DFT results

Zn2TiTe4 (space group P2) was studied in r2SCAN+rVV10, where its conventional cell volume (77 atoms) equals 2125 Å³.
Within optB88-vdW, Cd$_3$Pb$_2$Se$_4$Te (space group R3m) is found to have a conventional cell volume (hexagonal axes) of 1063 Å³ and a number of formula units Z of 3.
Within GGA-PBE, intermetallic Dy$_2$Fe$_{12}$Al$_5$ (space group R3m) is found to have a conventional cell volume (hexagonal axes) of 791.2 Å³ and a number of formula units Z of 3.
Within GGA-PBE, Zr5Fe4As4 (space group R3m) is found to have a conventional cell volume (hexagonal axes, Z = 3) of 670.0 Å³ and a volume per atom of 17.18 Å³.
the aluminum platinum phosphide AlPt$_5$P (space group P4/mmm) was studied in vdW-DF-C09, where its conventional cell volume equals 104.9 Å³ and its number of formula units Z equals 1.
1T-HfS2 (space group P-3m1) was studied in optB88-vdW, where its conventional cell volume (3 atoms) equals 65.52 Å³ and its volume per atom equals 21.84 Å³.
Within r²SCAN, the indium protactinium oxide InPaO$_4$ (space group Pbcn) is found to have a conventional cell volume of 337.4 Å³ and a number of atoms in the cell of 24.
intermetallic Pd$_2$ZrGa (space group Fm-3m) was studied in MACE-MPA-0 (a learned potential that was trained on PBE), at its own relaxed structure and not DFT's, where its conventional cell volume equals 269.8 Å³, its number of formula units Z equals 4 and its volume per atom equals 16.86 Å³.